Within PBE+U, tetragonal BaCo<sub>4</sub>SnO<sub>7</sub> (space group I-4) is found to have a unit cell volume of 345.5 Å³, a number of formula units Z of 2 and a volume per atom of 13.29 Å³. monoclinic CsLu<sub>2</sub>TaO<sub>6</sub> (space group C2/m) was studied in r²SCANh, where its unit cell volume (20 atoms) equals 399.2 Å³. Within DFT-r2SCAN, orthorhombic CaYNi<sub>4</sub>Si<sub>4</sub> (space group Cmmm) is found to have a unit cell volume of 298.8 Å³ and a number of formula units Z of 2. Within DFT-r2SCAN, rhombohedral Hf<sub>2</sub>Ti<sub>2</sub>C<sub>3</sub>N (space group R-3m) is found to have a unit-cell volume (hexagonal axes, 24 atoms) of 267.4 Å³. Within SevenNet-0 (machine-learned potential), monoclinic Cr<sub>3</sub>Ru<sub>7</sub> (space group C2/m) is found to have a cell volume of 267.6 Å³, a number of atoms in the cell of 20 and a volume per atom of 13.38 Å³. 413 MAX phase Ti<sub>4</sub>AlN<sub>3</sub> was studied in HISS, where its unit-cell volume equals 175.7 Å³ and its number of atoms in the cell equals 16. Within r²SCAN+U, Ce7Ni2O16 (space group Cmmm) is found to have a cell volume V of 648.0 Å³ and a number of formula units Z of 2. monoclinic ordered Bi<sub>2</sub>AsSe<sub>1.5</sub>S<sub>0.5</sub> (space group Cm) was studied in DFT-PBEsol, where its unit cell volume equals 526.8 Å³ and its number of atoms in the cell equals 20. Bi2Mn2Ga2O9 (space group Pbam) was studied in PBE+U, where its cell volume equals 424.2 Å³ and its number of atoms in the cell equals 30. Within GFN1-xTB (tight binding), Nb7Ru (space group I4/mmm) is found to have a unit-cell volume (16 atoms) of 289.4 Å³. Within DFT-r2SCAN, cubic titanium(II) chloride (space group Fm-3m) is found to have a unit cell volume of 246.3 Å³ and a number of formula units Z of 4. Within DFT (LDA), normal spinel magnesium orthostannate is found to have a volume of the conventional unit cell (56 atoms) of 609.7 Å³ and a volume per atom of 10.89 Å³. Within HISS, triclinic Au<sub>2</sub>In<sub>5</sub>Sn<sub>3</sub> (space group P1) is found to have a unit cell volume of 246.0 Å³ and a number of atoms in the cell of 10. trigonal Cd<sub>6</sub>SSe<sub>5</sub> (space group P3m1) was studied in Stillinger-Weber (force field), where its cell volume V equals 326.3 Å³ and its number of atoms in the cell equals 12. Within DFT-r2SCAN, cubic VNi<sub>5</sub> (space group F-43m) is found to have a volume of the conventional unit cell of 265.1 Å³ and a number of atoms in the cell of 24. monoclinic Na<sub>2</sub>PbNpCl<sub>8</sub> (space group P2/m) was studied in r²SCAN+rVV10, where its unit cell volume (Z = 1) equals 341.5 Å³ and its volume per atom equals 28.46 Å³. Within GFN1-xTB (tight binding), trigonal In<sub>3</sub>BN<sub>4</sub> (space group P3m1) is found to have a cell volume (Z = 1) of 115.2 Å³ and a volume per atom of 14.40 Å³. Within r²SCAN+rVV10, SrAuSbTe3 (space group P21/m) is found to have a cell volume of 373.0 Å³, a number of formula units Z of 2 and a volume per atom of 31.08 Å³. InAlS3 (space group P61) was studied in r²SCAN+rVV10, where its unit cell volume (Z = 6) equals 695.7 Å³ and its volume per atom equals 23.19 Å³. tetragonal Li<sub>3</sub>CaC<sub>2</sub> (space group P4/mmm) was studied in DFT-PBEsol, where its unit cell volume equals 87.78 Å³, its number of atoms in the cell equals 6 and its volume per atom equals 14.63 Å³. Within DFT-PBE, monoclinic TaNb<sub>3</sub>N<sub>4</sub>O<sub>4</sub> (space group Cm) is found to have a unit cell volume of 329.0 Å³ and a number of formula units Z of 2. Within PET-OMat-S (machine-learned potential), trigonal Al<sub>3</sub>N<sub>2</sub>P (space group P3m1) is found to have a volume of the unit cell (Z = 2) of 160.8 Å³ and a volume per atom of 13.40 Å³. Within DFT-PBE, Ba3ThSe7 (space group Imm2) is found to have a unit cell volume of 711.3 Å³, a number of atoms in the cell of 22 and a volume per atom of 32.33 Å³. CN (space group Pnnm) was studied in PET-MAD-S 1.6+D3(BJ) (machine-learned potential), where its unit cell volume (8 atoms) equals 49.08 Å³. tetragonal Cs<sub>4</sub>RbAgO<sub>2</sub>Se (space group P4/mmm) was studied in DFT-PBEsol, where its unit cell volume (9 atoms) equals 316.6 Å³. Within DFT-PBEsol, orthorhombic ordered W<sub>0.5</sub>Mo<sub>0.5</sub>O<sub>3</sub> (space group Pmm2) is found to have a unit cell volume of 111.5 Å³ and a number of atoms in the cell of 8. Within DFT-r2SCAN, trigonal FeZrSbO<sub>6</sub> (space group P312) is found to have a volume of the conventional unit cell of 104.0 Å³ and a number of formula units Z of 1. orthorhombic CsGdHgSe<sub>3</sub> (space group Cmcm) was studied in DFT-r2SCAN, where its cell volume V equals 779.3 Å³, its number of atoms in the cell equals 24 and its volume per atom equals 32.47 Å³. Within DFT-HSE06, hexagonal elemental iron (space group P6/mmm) (remark: doubtful) is found to have a cell volume V of 38.93 Å³ and a number of atoms in the cell of 3. Within DFT-r2SCAN, trigonal Sr<sub>2</sub>TeBr<sub>2</sub> (space group P-3m1) is found to have a unit cell volume (Z = 1) of 185.5 Å³. Within r²SCAN+U, CuTi2O5 (space group C2/c) is found to have a unit-cell volume (Z = 4) of 339.8 Å³ and a volume per atom of 10.62 Å³. triclinic Ag<sub>4</sub>Ta<sub>2</sub>AsPO<sub>12</sub> (space group P1) was studied in SevenNet-l3i5 (machine-learned potential), where its unit cell volume (Z = 1) equals 297.3 Å³.